Computed values

Nb2Mo4IrRh [No. 6] | PBEsol | unit cell volume 124.4 Å³ | number of atoms in the cell 8